Calculated properties

CoRhBi₂ (Pmm2); vdW-DF-cx; density 10.80 g/cm³; energy above competing phases 321 meV/atom; states at Fermi level 0.96 per eV per atom
Sr13Y6F43 (R3); r²SCAN; nearest neighbours (Y–F) 2.24 Å; nearest neighbours (Sr–F) 2.44 Å
HgBr₂ (P3̄m1), two-dimensional (2D) nanosheet, 3-layer; r²SCAN+D3(BJ); cleavage energy 0.21 J/m2
La₆RhSe₃S₂ (C2/m); r²SCAN+rVV10; nearest neighbours (La–Rh) 2.88 Å; nearest neighbours (La–S) 2.93 Å; nearest neighbours (La–Se) 3.04 Å
TiSe (P6̄m2); PBEsol+DMFT; largest lasting moment of a d shell in the paramagnet 0.062 μB; largest instantaneous moment of a d shell 1.619 μB; mass enhancement of the quasiparticles 1.232
HgGeS (Pmmn); r²SCAN+rVV10, for the best-conducting or the mean polarisation; photon energy at which transitions between bands give an ε2 of 1 for the best-conducting or the mean polarisation 0.85 eV
Bi₂TeO₅(100) (Aem2) with a ThN(110) (Fm3̄m) overlayer; r²SCAN+rVV10 (remark: this method failed a lab check: work of separation); work of separation 3.52 J/m²
ordered Cd₀.₅Hg₀.₅Se (P4/mmm), at the lattice parameters of CdHgS₂; LDA (VWN); density of states within about 0.2 eV of the Fermi level 0.311 states/eV per atom; mean Fermi velocity 7.029 10⁵ m/s
CuAlCl4 (Pna21); r²SCAN+rVV10; field gradient Vzz (Cu) 1.36 ×10²¹ V/m²; field gradient's asymmetry (Cu) 0.87; quadrupole coupling size (Cu) 7.25 MHz; highest NQR line (Cu) 4.06 MHz; field gradient Vzz (Al) 0.15 ×10²¹ V/m²; field gradient's asymmetry (Al) 0.98
ordered Sc₃In₀.₅Al₀.₅ (P4/mmm); r²SCAN; unscreened plasma energy of free electrons 2.72 eV; lowest plasmon 13.13 eV; plasmonic quality −ε1/ε2 at 633 nm 0.45; sunlight absorbed by an opaque piece 43 %; daylight through a 10 nm film 37 %; width of hyperbolic range 0.00 eV
Ca₂Ag₃AlGe₄ (P4̄m2); r²SCAN; interband ε2 (3 eV) 19; interband ε2 (5 eV) 5.9
Cu2NiAl (Pmmn); r²SCAN; formation energy -0.28 eV/atom